Calculated properties

r2SCAN with HSE06 band edges run on Bi6HfO8(PO4)2 [C2], point defect Cl_O, Wyckoff position 4c at (0.14, 0.46, 0.41), growth conditions giving the defect its lowest formation energy finished: formation energy E_f of the defect with charge +1 for a Fermi level at the top of the valence band = 0.12 eV, formation energy E_f of the defect with charge 0 for a Fermi level at the top of the valence band = 4.22 eV, formation energy E_f of the defect with charge -1 for a Fermi level at the top of the valence band = 6.90 eV
r2SCAN+rVV10 run on tetragonal TiSb2(110)/cubic VN(100) stack finished: ideal work of separation = 1.50 J m⁻², minimum atom–atom distance between film and substrate = 2.03 Å, contact potential across the interface = 0.86 eV
r2SCAN run on Mo2RhPt5 [Amm2] finished: interband imaginary permittivity ε″ at 3 eV = 28, interband imaginary permittivity ε″ at 5 eV = 8.0
r2SCAN run on Li3Pd2Sb [I4_1/amd] finished: DOS at E_F with SOC = 0.23 per eV per atom
LDA+U run on Cu2O [Pn-3m], +2.25% uniaxial strain along [111] finished: E_strained − E_unstrained = 0.192 meV per atom, uniaxial stress σ (positive in tension) = 0.252 GPa
r2SCAN+rVV10 run on GdBi17Te17Se18S [P1] finished: computed band-gap energy = 0.1 eV
r2SCAN run on rutile TiO2, Nb_Ti-V_O associate (remark: sensitive to the host's soft mode; Nb_Ti–v_O(+3) may not be converged) finished: lowest total energy found for defects 3.49 Å apart minus that of the nearest pair in the +3 charge state = -0.37 eV, lowest total energy found for defects 3.56 Å apart minus that of the nearest pair in the +3 charge state = -0.21 eV, lowest total energy found for defects 4.08 Å apart minus that of the nearest pair in the +3 charge state = -0.26 eV, lowest total energy found for defects 4.52 Å apart minus that of the nearest pair in the +3 charge state = -0.37 eV, lowest total energy found for defects 4.57 Å apart minus that of the nearest pair in the +3 charge state = -0.30 eV
r2SCAN run on CeCoSi2 [Cmcm] finished: shortest Co–Si bond length = 2.25 Å, shortest Ce–Si bond length = 3.04 Å
r2SCAN run on Co2Rh5Ir2 [C2/m] finished: DOS at E_F with SOC = 1.06 per eV per atom, cohesive energy with SOC = 5.35 eV/atom
r2SCAN run on SrSnSiO5 [C2/c], T/K = 300 finished: 100 × F_cubic/F_harmonic at classical thermal displacements = 14, percent of heat-carrying phonon scattering due to four-phonon processes = 12, tunnelling contribution as a percentage of thermal conductivity = 13
AMSET without the carriers' screening of phonons (r2SCAN's bands fitted to HSE06's, with spin-orbit coupling) run on Y4Ga4O11 [P1] finished: μ_e (AMSET, 900 K) = 3 cm²/Vs, AMSET power factor at 900 K and optimal electron doping = 2.8 μW/(cm K²), n-type Seebeck coefficient S (10¹⁹ cm⁻³, 900 K, AMSET) = -425 μV/K, maximum n-type thermoelectric figure of merit at 900 K for an assumed κ_L = 0.22, electron mobility μ_e at 900 K along the second-highest-mobility axis (AMSET) = 2 cm²/Vs, 1/τ_POP (electrons, pure crystal, 900 K) = 614.3 per ps
r2SCAN+U+rVV10 run on TlFeBr4 [Pnna] finished: Fe spin moment magnitude (with SOC) = 3.88 μB
r2SCAN+rVV10 run on hexagonal Mg(0001)/β-Ta2N(0001) stack finished: ideal work of separation = 3.17 J m⁻², minimum atom–atom distance between film and substrate = 3.01 Å, contact potential across the interface = -1.10 eV
r2SCAN run on TiNiRhCu [Pmmm] finished: average net Bader charge per Ti atom = 1.49 e, average net Bader charge per Ni atom = -0.39 e, average net Bader charge per Rh atom = -0.90 e, average net Bader charge per Cu atom = -0.20 e
r2SCAN+rVV10 run on La4BiSe3 [Pmmm] finished: density of states at the Fermi energy = 0.56 per eV per atom
r2SCAN run on B2 YAu [Pm-3m], (111) surface, ending in Au over Y and, on the other side, ending in Y over Au finished: mean surface energy γ = 1.17 J m⁻², tensile surface stress averaged over both faces and all in-plane directions = 1.6 N/m